{"formula": "a-In₁₃Ge₁₅Se₇₂", "xc": "r²SCAN+rVV10", "remark": "a learned potential made the glass", "harmonic specific heat at 500 K [kJ/(kg K)]": 0.296, "harmonic specific heat at 600 K [kJ/(kg K)]": 0.298}
{"formula": "a-Ge₂₇Sb₂₅Se₂₄S₂₄", "xc": "r²SCAN+rVV10", "remark": "a learned potential made the glass", "harmonic specific heat at 100 K [kJ/(kg K)]": 0.217, "harmonic specific heat at 150 K [kJ/(kg K)]": 0.262, "harmonic specific heat at 200 K [kJ/(kg K)]": 0.285, "harmonic specific heat at 250 K [kJ/(kg K)]": 0.298, "harmonic specific heat at 300 K [kJ/(kg K)]": 0.305, "harmonic specific heat at 400 K [kJ/(kg K)]": 0.314}
{"formula": "amorphous As28Sb10Te38Se24", "xc": "r²SCAN+rVV10", "remark": "a learned potential made the glass", "harmonic specific heat at 100 K [kJ/(kg K)]": 0.192, "harmonic specific heat at 150 K [kJ/(kg K)]": 0.219, "harmonic specific heat at 200 K [kJ/(kg K)]": 0.230, "harmonic specific heat at 250 K [kJ/(kg K)]": 0.236, "harmonic specific heat at 300 K [kJ/(kg K)]": 0.240, "harmonic specific heat at 400 K [kJ/(kg K)]": 0.243}
{"formula": "a-(SiO₂)₀.₈₅₁(Al₂O₃)₀.₁₄₉", "xc": "r²SCAN+rVV10", "remark": "a learned potential made the glass; the cells have voids", "harmonic specific heat at 500 K [kJ/(kg K)]": 0.980, "harmonic specific heat at 600 K [kJ/(kg K)]": 1.04}
{"formula": "amorphous Ta69Zr31 oxide", "xc": "r²SCAN+rVV10", "remark": "a learned potential made the glass", "harmonic specific heat at 100 K [kJ/(kg K)]": 0.137, "harmonic specific heat at 150 K [kJ/(kg K)]": 0.204, "harmonic specific heat at 200 K [kJ/(kg K)]": 0.256, "harmonic specific heat at 250 K [kJ/(kg K)]": 0.295, "harmonic specific heat at 300 K [kJ/(kg K)]": 0.325, "harmonic specific heat at 400 K [kJ/(kg K)]": 0.363}
{"formula": "a-Ge₁₅Te₃₅Se₅₀", "xc": "r²SCAN+rVV10", "remark": "a learned potential made the glass", "harmonic specific heat at 100 K [kJ/(kg K)]": 0.195, "harmonic specific heat at 150 K [kJ/(kg K)]": 0.225, "harmonic specific heat at 200 K [kJ/(kg K)]": 0.240, "harmonic specific heat at 250 K [kJ/(kg K)]": 0.247, "harmonic specific heat at 300 K [kJ/(kg K)]": 0.251, "harmonic specific heat at 400 K [kJ/(kg K)]": 0.256}
{"formula": "amorphous Ge37Sb5Se58", "xc": "r²SCAN+rVV10", "remark": "a learned potential made the glass", "harmonic specific heat at 500 K [kJ/(kg K)]": 0.311, "harmonic specific heat at 600 K [kJ/(kg K)]": 0.313}
{"formula": "a-(TiO₂)₀.₇₅(Ta₂O₅)₀.₁₃₁(Nb₂O₅)₀.₁₁₉", "xc": "r²SCAN+rVV10", "remark": "a learned potential made the glass", "harmonic specific heat at 500 K [kJ/(kg K)]": 0.587, "harmonic specific heat at 600 K [kJ/(kg K)]": 0.609}
{"formula": "a-Hf₀.₅La₀.₃₉Si₀.₁₁O₁.₄₇₅N₀.₂₂", "xc": "r²SCAN+rVV10", "remark": "a learned potential made the glass", "harmonic specific heat at 500 K [kJ/(kg K)]": 0.348, "harmonic specific heat at 600 K [kJ/(kg K)]": 0.359}
{"formula": "a-(HfO₂)₀.₈₆₅(TiO₂)₀.₀₉₄(Ta₂O₅)₀.₀₄₂", "xc": "r²SCAN+rVV10", "remark": "a learned potential made the glass", "harmonic specific heat at 100 K [kJ/(kg K)]": 0.119, "harmonic specific heat at 150 K [kJ/(kg K)]": 0.178, "harmonic specific heat at 200 K [kJ/(kg K)]": 0.224, "harmonic specific heat at 250 K [kJ/(kg K)]": 0.259, "harmonic specific heat at 300 K [kJ/(kg K)]": 0.285, "harmonic specific heat at 400 K [kJ/(kg K)]": 0.318}
{"formula": "a-Hf₀.₉Al₀.₀₅La₀.₀₅O₀.₇₈N₀.₇₈", "xc": "r²SCAN+rVV10", "remark": "a learned potential made the glass", "harmonic specific heat at 500 K [kJ/(kg K)]": 0.296, "harmonic specific heat at 600 K [kJ/(kg K)]": 0.306}
{"formula": "a-Ge₃₆As₁₆Te₃₁Se₁₇", "xc": "r²SCAN+rVV10", "remark": "a learned potential made the glass", "harmonic specific heat at 100 K [kJ/(kg K)]": 0.200, "harmonic specific heat at 150 K [kJ/(kg K)]": 0.233, "harmonic specific heat at 200 K [kJ/(kg K)]": 0.249, "harmonic specific heat at 250 K [kJ/(kg K)]": 0.257, "harmonic specific heat at 300 K [kJ/(kg K)]": 0.262, "harmonic specific heat at 400 K [kJ/(kg K)]": 0.267}
{"formula": "a-(SnO₂)₀.₆₈₄(ZnO)₀.₂₆₃(Ga₂O₃)₀.₀₅₃", "xc": "r²SCAN+rVV10", "remark": "a learned potential made the glass", "harmonic specific heat at 500 K [kJ/(kg K)]": 0.472, "harmonic specific heat at 600 K [kJ/(kg K)]": 0.487}
{"formula": "a-Hf₀.₉₅Al₀.₀₅O₀.₇₉N₀.₇₉", "xc": "r²SCAN+rVV10", "remark": "a learned potential made the glass", "harmonic specific heat at 100 K [kJ/(kg K)]": 0.109, "harmonic specific heat at 150 K [kJ/(kg K)]": 0.157, "harmonic specific heat at 200 K [kJ/(kg K)]": 0.197, "harmonic specific heat at 250 K [kJ/(kg K)]": 0.226, "harmonic specific heat at 300 K [kJ/(kg K)]": 0.249, "harmonic specific heat at 400 K [kJ/(kg K)]": 0.278}
{"formula": "amorphous In65Ge22Zn13 oxide", "xc": "r²SCAN+rVV10", "remark": "a learned potential made the glass", "harmonic specific heat at 500 K [kJ/(kg K)]": 0.461, "harmonic specific heat at 600 K [kJ/(kg K)]": 0.476}
{"formula": "a-(SiO₂)₀.₆₆₇(B₂O₃)₀.₁₆₇(K₂O)₀.₁₆₇", "xc": "r²SCAN+rVV10", "remark": "a learned potential made the glass", "harmonic specific heat at 500 K [kJ/(kg K)]": 0.973, "harmonic specific heat at 600 K [kJ/(kg K)]": 1.03}
{"formula": "a-(Ta₂O₅)₀.₃₈₂(BaO)₀.₂₇₉(TiO₂)₀.₂₅(Nb₂O₅)₀.₀₈₈", "xc": "r²SCAN+rVV10", "remark": "a learned potential made the glass", "harmonic specific heat at 100 K [kJ/(kg K)]": 0.153, "harmonic specific heat at 150 K [kJ/(kg K)]": 0.219, "harmonic specific heat at 200 K [kJ/(kg K)]": 0.270, "harmonic specific heat at 250 K [kJ/(kg K)]": 0.309, "harmonic specific heat at 300 K [kJ/(kg K)]": 0.338, "harmonic specific heat at 400 K [kJ/(kg K)]": 0.377}
{"formula": "a-(SnO₂)₀.₆₀₁(Ga₂O₃)₀.₂₅₂(In₂O₃)₀.₁₄₇", "xc": "r²SCAN+rVV10", "remark": "a learned potential made the glass", "harmonic specific heat at 100 K [kJ/(kg K)]": 0.169, "harmonic specific heat at 150 K [kJ/(kg K)]": 0.251, "harmonic specific heat at 200 K [kJ/(kg K)]": 0.316, "harmonic specific heat at 250 K [kJ/(kg K)]": 0.365, "harmonic specific heat at 300 K [kJ/(kg K)]": 0.401, "harmonic specific heat at 400 K [kJ/(kg K)]": 0.447}
{"formula": "amorphous Fe80B12Ge8", "xc": "r²SCAN", "remark": "a learned potential made the glass", "harmonic specific heat at 100 K [kJ/(kg K)]": 0.234, "harmonic specific heat at 150 K [kJ/(kg K)]": 0.325, "harmonic specific heat at 200 K [kJ/(kg K)]": 0.376, "harmonic specific heat at 250 K [kJ/(kg K)]": 0.406, "harmonic specific heat at 300 K [kJ/(kg K)]": 0.426, "harmonic specific heat at 400 K [kJ/(kg K)]": 0.448}
{"formula": "amorphous Hf73Lu16Al11 oxynitride with 50% N", "xc": "r²SCAN+rVV10", "remark": "a learned potential made the glass", "harmonic specific heat at 100 K [kJ/(kg K)]": 0.112, "harmonic specific heat at 150 K [kJ/(kg K)]": 0.162, "harmonic specific heat at 200 K [kJ/(kg K)]": 0.202, "harmonic specific heat at 250 K [kJ/(kg K)]": 0.232, "harmonic specific heat at 300 K [kJ/(kg K)]": 0.255, "harmonic specific heat at 400 K [kJ/(kg K)]": 0.284}
{"formula": "amorphous Al57B22Ge16Ti5 oxide", "xc": "r²SCAN+rVV10", "remark": "a learned potential made the glass", "harmonic specific heat at 100 K [kJ/(kg K)]": 0.232, "harmonic specific heat at 150 K [kJ/(kg K)]": 0.384, "harmonic specific heat at 200 K [kJ/(kg K)]": 0.515, "harmonic specific heat at 250 K [kJ/(kg K)]": 0.623, "harmonic specific heat at 300 K [kJ/(kg K)]": 0.711, "harmonic specific heat at 400 K [kJ/(kg K)]": 0.836}
{"formula": "amorphous La77Lu23 oxide", "xc": "r²SCAN+rVV10", "remark": "a learned potential made the glass", "harmonic specific heat at 500 K [kJ/(kg K)]": 0.343, "harmonic specific heat at 600 K [kJ/(kg K)]": 0.349}
{"formula": "a-(SnO₂)₀.₈₅₁(In₂O₃)₀.₀₆₄(SiO₂)₀.₀₈₅", "xc": "r²SCAN+rVV10", "remark": "a learned potential made the glass", "harmonic specific heat at 500 K [kJ/(kg K)]": 0.457, "harmonic specific heat at 600 K [kJ/(kg K)]": 0.473}
{"formula": "a-As₂₅Te₅₇Se₁₈", "xc": "r²SCAN+rVV10", "remark": "a learned potential made the glass", "harmonic specific heat at 500 K [kJ/(kg K)]": 0.233, "harmonic specific heat at 600 K [kJ/(kg K)]": 0.234}
{"formula": "amorphous La54Y24Al22 oxide", "xc": "r²SCAN+rVV10", "remark": "a learned potential made the glass", "harmonic specific heat at 100 K [kJ/(kg K)]": 0.184, "harmonic specific heat at 150 K [kJ/(kg K)]": 0.266, "harmonic specific heat at 200 K [kJ/(kg K)]": 0.325, "harmonic specific heat at 250 K [kJ/(kg K)]": 0.366, "harmonic specific heat at 300 K [kJ/(kg K)]": 0.395, "harmonic specific heat at 400 K [kJ/(kg K)]": 0.432}
{"formula": "a-(SnO₂)₀.₈₃₇(In₂O₃)₀.₁₃₄(Ga₂O₃)₀.₀₂₉", "xc": "r²SCAN+rVV10", "remark": "a learned potential made the glass", "harmonic specific heat at 100 K [kJ/(kg K)]": 0.158, "harmonic specific heat at 150 K [kJ/(kg K)]": 0.235, "harmonic specific heat at 200 K [kJ/(kg K)]": 0.295, "harmonic specific heat at 250 K [kJ/(kg K)]": 0.340, "harmonic specific heat at 300 K [kJ/(kg K)]": 0.373, "harmonic specific heat at 400 K [kJ/(kg K)]": 0.416}
{"formula": "a-(Nb₂O₅)₀.₆₈(La₂O₃)₀.₃₂", "xc": "r²SCAN+rVV10", "remark": "a learned potential made the glass", "harmonic specific heat at 500 K [kJ/(kg K)]": 0.497, "harmonic specific heat at 600 K [kJ/(kg K)]": 0.514}
{"formula": "a-(ZrO₂)₀.₅₆(BaO)₀.₄₄", "xc": "r²SCAN+rVV10", "remark": "a learned potential made the glass", "harmonic specific heat at 100 K [kJ/(kg K)]": 0.185, "harmonic specific heat at 150 K [kJ/(kg K)]": 0.260, "harmonic specific heat at 200 K [kJ/(kg K)]": 0.315, "harmonic specific heat at 250 K [kJ/(kg K)]": 0.353, "harmonic specific heat at 300 K [kJ/(kg K)]": 0.380, "harmonic specific heat at 400 K [kJ/(kg K)]": 0.412}
{"formula": "a-(Al₂O₃)₀.₅₆₈(SiO₂)₀.₃₀₅(Bi₂O₃)₀.₁₂₇", "xc": "r²SCAN+rVV10", "remark": "a learned potential made the glass", "harmonic specific heat at 500 K [kJ/(kg K)]": 0.676, "harmonic specific heat at 600 K [kJ/(kg K)]": 0.711}
{"formula": "a-Ge₁₈Te₃₂Se₅₀", "xc": "r²SCAN+rVV10", "remark": "a learned potential made the glass", "harmonic specific heat at 500 K [kJ/(kg K)]": 0.263, "harmonic specific heat at 600 K [kJ/(kg K)]": 0.264}
{"formula": "a-Ge₃₄Te₄₀Se₂₆", "xc": "r²SCAN+rVV10", "remark": "a learned potential made the glass", "harmonic specific heat at 500 K [kJ/(kg K)]": 0.255, "harmonic specific heat at 600 K [kJ/(kg K)]": 0.256}
{"formula": "a-(La₂O₃)₀.₂₈₂(HfO₂)₀.₃₅₉(SrO)₀.₃₅₉", "xc": "r²SCAN+rVV10", "remark": "a learned potential made the glass", "harmonic specific heat at 500 K [kJ/(kg K)]": 0.363, "harmonic specific heat at 600 K [kJ/(kg K)]": 0.371}